First-principles data

According to PET-OMat-S (machine-learned potential), δ-Pd₂Al₃ has a formation energy from the elements of -0.78 eV/atom.